r2SCAN predicts that Ca2Mg3Au2Al (Cm) has an Im ε<sub>inter</sub> at ħω = 3 eV of 9.0 and an Im ε<sub>inter</sub> at ħω = 5 eV of 3.2.
r²SCAN+rVV10 with HSE06 band edges gives a tetragonal RbN<sub>3</sub> (100)/monoclinic Nb<sub>2</sub>O<sub>5</sub> (001) stack a valence band discontinuity ΔE<sub>v</sub> (positive if higher in RbN<sub>3</sub>) of 0.99 eV and a conduction band discontinuity ΔE<sub>c</sub> (positive if higher in RbN<sub>3</sub>) of 2.45 eV.
r²SCAN + SOC predicts that IrBiAs (No. 14) (remark: The undoped crystal's own electrons and holes change the coefficient by 10 μV/K or more up to 10¹⁸ per cm³ at 300 K, up to 10²⁰ at 600 K and up to 10²⁰ at 900 K, and the second set's often at heavier doping and lower temperature too. Those values hang on the gap, and on giving electrons and holes the same relaxation time. r2SCAN usually makes a gap too narrow. HSE06 gives these bands a gap of 0.35 eV) has an intrinsic conductivity per relaxation time σ/τ at 300 K along the least conductive axis of 0.066 ×10¹⁸ per Ω m s, an intrinsic conductivity per relaxation time σ/τ at 600 K along the least conductive axis of 0.85 ×10¹⁸ per Ω m s and an intrinsic conductivity per relaxation time σ/τ at 900 K along the least conductive axis of 2.6 ×10¹⁸ per Ω m s.
r²SCAN with HSE06 band edges predicts that Co in an interstitial position in WO<sub>3</sub> (No. 14) (remark: further charges may be stable) has a zero-phonon line for electron capture in charge state +3 of 1.78 eV, a d<sub>FC</sub> (electron capture, initial charge state +3) of 0.77 eV, an average phonon energy ⟨ħω⟩ for electron trapping at a defect of charge +3 of 64 meV, a Huang–Rhys factor (lower bound) for electron capture in the +3 charge state of 12.1 and a photoluminescence peak energy for radiative recombination of a conduction-band electron with the defect in charge state +3 of 1.01 eV.
HSE06 predicts that AgPtPS<sub>2</sub> (No. 36) has a calculated energy band gap of 1.0 eV.
r²SCAN+rVV10 predicts that PuOCl<sub>2</sub> (No. 71) has a formation energy relative to the convex hull of 93 meV/atom, a cohesive energy per atom of 4.91 eV/atom, a density of 5.85 g/cm^3 and an E<sub>form</sub> (SOC) of -2.642 eV/atom.
r2SCAN gives glassy Fe–Zr–Co (67 at.% Fe, 20 at.% Zr and 13 at.% Co) (remark: a learned potential made the glass) a density of 7.551 g/cm^3, an average CN of 12.505, a bond length (mean) of 2.709 Å and an energy of formation ΔE<sub>f</sub> of 0.035 eV/atom.
r2SCAN predicts that ordered Hf<sub>1.5</sub>Zr<sub>0.5</sub>Ru (No. 123) has a K<sub>0</sub> of 150 GPa.
r²SCAN+rVV10 gives the cubic LiBr (100)/cubic BaSnO<sub>3</sub> (100) interface a work of separation of 0.642 J/m^2, a closest atomic contact across the interface of 2.02 Å and an interface dipole potential of 1.08 eV.
r2SCAN predicts that Sr<sub>2</sub>PdZn<sub>2</sub> (No. 38) has an atomic volume of 26 Å3/atom.
the study of doping limits (r²SCAN, against HSE06's band edges) predicts that BeTe (No. 216) has an upper limit of the Fermi level under n-type doping, measured down from the CBM of 0.62 eV and a p-type dopability limit above the valence band edge of -0.96 eV.
r²SCAN+rVV10 with HSE06 band edges gives a Mg vacancy in ordered Mg<sub>0.25</sub>Cd<sub>0.5</sub>Zn<sub>0.25</sub>Te (No. 82) (under the most favorable growth conditions for the defect) (remark: further charges may be stable) a defect formation enthalpy with the Fermi energy at midgap of 1.04 eV.
r²SCAN+U shifted to the HSE06 gap gives FeIn2AlO6 (R3) a long-wavelength refractive index of 2.03, a high-frequency dielectric constant of 4.11, a refractive index at 589 nm of 2.09, a birefringence in the long-wavelength limit of 0.064, an optical birefringence at 589 nm of 0.069 and a V-number of 23.
r2SCAN predicts that CuPd2O5 (C2/c) has a m<sub>e</sub>* of 1.50 m_0.
HSE06 + SOC gives ordered In<sub>0.5</sub>Ga<sub>2.5</sub>As<sub>2</sub> (No. 160) a Seebeck coefficient at zero doping and T = 300 K of 0 uV/K and a Seebeck coefficient at zero doping and T = 900 K of -1 uV/K.
HSE06 predicts that AgInSSe (No. 24) has a calculated energy band gap of 1.2 eV.
r²SCAN+U gives NiVO<sub>4</sub> (No. 12) a K<sub>0</sub> of 130 GPa.
r2SCAN predicts that ordered Mg<sub>0.5</sub>Hg<sub>0.5</sub>S (No. 160) has a specific heat at constant volume at 298 K of 0.314 J/g·K.
r²SCAN+rVV10 with HSE06 band edges gives P-3m1 SrMg2As2(0001) on I-42d CuGaS2(110) a valence band discontinuity ΔE<sub>v</sub> (positive if higher in SrMg<sub>2</sub>As<sub>2</sub>) of 0.119 eV and a conduction band discontinuity ΔE<sub>c</sub> (positive if higher in SrMg<sub>2</sub>As<sub>2</sub>) of -0.206 eV.
r2SCAN predicts that Ti3Mn3SiAs2 (P-62m) has a magnetic moment per atom of 0.9 Bohr magnetons per atom.
r2SCAN predicts that EuAuIn<sub>4</sub> (No. 63) has a 5s orbital population per In atom (occupied states) of 1.1, an indium 5s band centre (filled states only, Fermi level at zero) of -5.58 eV, a 5p orbital population per In atom (occupied states) of 2.0 and an indium 5p band centre (filled states only, Fermi level at zero) of -3.29 eV.
r2SCAN gives Pd<sub>8</sub>SbTe<sub>2</sub> (No. 12) a CIE L* of 79, a CIE 1976 a* coordinate of -1, a b* coordinate in CIELAB colour space of 7 and a chroma in the CIE L*a*b* colour space of 7.
r²SCAN+rVV10 predicts that hafnium zirconium titanium aluminum oxide glass (Zr/(Hf+Zr+Ti+Al) = 0.25, Ti/(Hf+Zr+Ti+Al) = 0.23, Al/(Hf+Zr+Ti+Al) = 0.22) (remark: a learned potential made the glass; this method failed its lab check; its conductivities tend to be low) has a κ<sub>AF</sub> at 100 K of 0.418 W/m-K, a κ<sub>AF</sub> at 150 K of 0.612 W/m-K, a κ<sub>AF</sub> at 200 K of 0.762 W/m-K, a κ<sub>AF</sub> at 250 K of 0.873 W/m-K, a κ<sub>AF</sub> at 400 K of 1.06 W/m-K and a κ<sub>AF</sub> at 500 K of 1.12 W/m-K.
PBEsol gives ordered Ba<sub>0.5</sub>Ca<sub>0.5</sub>AgP (No. 164) a G<sub>H</sub> of 37.61 GPa, a Young's modulus (Voigt–Reuss–Hill average) of 94.48 GPa, an elastic stiffness coefficient c<sub>11</sub> of 143.6 GPa, an elastic stiffness coefficient c<sub>12</sub> of 50.64 GPa, an elastic stiffness coefficient c<sub>13</sub> of 37.44 GPa and an elastic stiffness coefficient c<sub>33</sub> of 76.09 GPa.